With AM05, we obtain for Rh2TiHfBa2Sb4 (space group C222, #21) an electronic density of states near the Fermi level (within about 0.2 eV) of 0.490 states/eV per atom.

Calculations on PdMg5 (space group P4/mmm, #123) with DFT-LDA yield an electronic density of states near the Fermi level (within about 0.2 eV) of 0.349 states/eV per atom.